* orthorhombic NbV5IrAu (Pmm2, orthorhombic): PET-OMat-S (machine-learned potential) unit cell volume 117.5 Å³, number of atoms in the cell 8
* cubic elpasolite Rb2NaLuF6: HSE06 unit cell volume (40 atoms) 696.0 Å³, volume per atom 17.40 Å³
* Tl4V2O7 (P-3m1): r2SCAN unit cell volume (13 atoms) 237.8 Å³
* monoclinic Rb3BAs2 (C2/c, monoclinic): PBEsol0 unit cell volume 806.5 Å³, number of atoms in the cell 24
* KV2Br6 (P-31m): r2SCAN unit cell volume 283.0 Å³, number of formula units Z 1, volume per atom 31.45 Å³
* alpha-Ga2O3 (R-3c): PET-OMat-S (machine-learned potential) unit cell volume (hexagonal axes) 303.0 Å³, number of formula units Z 6
* tetragonal Pb2SnZrO6 (P4/mmm, tetragonal): SevenNet-0 (machine-learned potential) unit cell volume (10 atoms) 144.8 Å³, volume per atom 14.48 Å³
* cubic Mg2CdPb (F-43m, cubic): revPBE unit cell volume 414.7 Å³, number of formula units Z 4